Computed values

When Nb4CN2 (I4/mmm) (spin-orbit: if heavy) is calculated with isotropic Eliashberg theory in r²SCAN, the isotropic Migdal–Eliashberg critical temperature is 11.5 K.
When Au2In3 (P63/mmc) is calculated with isotropic Eliashberg theory in r²SCAN, the isotropic Migdal–Eliashberg critical temperature is 0.5 K.
We ran isotropic Eliashberg theory in r²SCAN on Zr<sub>6</sub>N<sub>5</sub> (C2/m, #12) and found that its isotropic Migdal–Eliashberg critical temperature is 4.3 K.
When Li<sub>2</sub>NiCuH<sub>6</sub> (Fm-3m, #225) (spin-orbit: if heavy) is calculated with isotropic Eliashberg theory in r²SCAN, the isotropic Migdal–Eliashberg critical temperature is 5.0 K.
We ran isotropic Eliashberg theory in r²SCAN on Sc<sub>8</sub>O<sub>7</sub>N (Fm-3m, #225) and found that its isotropic Migdal–Eliashberg critical temperature is 3.8 K.
When Sc2MgZn3 (P4/mmm) (spin-orbit: if heavy) is calculated with isotropic Eliashberg theory in r²SCAN, the isotropic Migdal–Eliashberg critical temperature is 0.0 K.
We ran isotropic Eliashberg theory in r²SCAN on Y<sub>4</sub>ThAs<sub>5</sub> (I4/m, #87) and found that its isotropic Migdal–Eliashberg critical temperature is 0.0 K.
When NbB2 (AlB2 type, P6/mmm) is measured, the superconducting temperature is 0.62 K (also reported non-superconducting). When NbB<sub>2</sub> (R-3m, #166) is calculated with isotropic Eliashberg theory in r²SCAN, the isotropic Migdal–Eliashberg critical temperature is 0.0 K.